Computed values

Compound  Symmetry  Method  Remark  Result
CaTl2  P6_3/mmc  r2SCAN+rVV10  -  M_tot 0.00 μB per formula unit
dimanganese boride  P-3m1  r2SCAN meta-GGA  -  magnetic moment per formula unit 0.00 μB
Pb3Ti2O7  Cmc2_1  r2SCAN+rVV10  -  net moment 0.00 μB/formula unit
Ba2OsO3N  Immm  r2SCAN meta-GGA  the magnetic order is undecided  total magnetic moment 0.1 μB per formula unit
La2YAl2  P4/mbm  r2SCAN meta-GGA  -  net moment per formula unit 0.00 μB
Mn2Co2NiRhGa2  P-4m2  r2SCAN meta-GGA  -  total magnetic moment per formula unit 9.43 μB
MnPdGe  P-62m  DFT (PBEsol)  -  magnetic moment 3.36 μB per formula unit
MoSe6ICl6  P-1  r2SCAN+U+rVV10  -  total spin moment 1.00 μB per formula unit
LiCu2GaS4  I-4  r2SCAN meta-GGA  the magnetic order is undecided  magnetic moment per formula unit 0.9 μB
L-SbOF  Pnma  r2SCAN+rVV10  -  magnetic moment per formula unit 0.00 μB
Li2Ag2GeS4  Ccce  r2SCAN meta-GGA  -  total magnetic moment per formula unit 0.00 Bohr magnetons
Co5Cu  P-6m2  r2SCAN meta-GGA  another spin order may be lower  total spin moment per formula unit 8.96 μB
LaZnAl  C2/m  r2SCAN meta-GGA  -  magnetic moment per formula unit 0.00 μB
GaGe2SbTe6  R3  r2SCAN+rVV10  -  total magnetic moment 0.00 μB/formula unit
BaPtBi  P-6m2  DFT (PBEsol)  -  total spin moment 0.00 μB per formula unit
TaMnSi  P-62m  r2SCAN meta-GGA  -  magnetic moment 0.00 μB per formula unit
LaAu2In4  Pnma  r2SCAN meta-GGA  -  magnetic moment 0.00 μB per formula unit
Ca23HfSn4O32  Amm2  r2SCANh  -  net magnetic moment 0.00 μB per formula unit
FeB-type LaSi  Pnma  PBE+D3  -  total magnetic moment 0.00 μB per formula unit
CuTh2Te6  P2_1/m  r2SCAN+rVV10  -  magnetic moment 0.00 μB per formula unit
TlGaO2  Ima2  r2SCAN meta-GGA  -  total spin moment 0.00 μB/formula unit
2H-molybdenum ditelluride  -  r2SCAN meta-GGA  -  magnetic moment per formula unit 0.00 μB
Ti5Sn3O  P63/mcm  r2SCAN meta-GGA  -  magnetic moment per formula unit 0.00 μB
Ca2ScAlO5  Cc  r2SCAN meta-GGA  -  total magnetic moment 0.00 μB per formula unit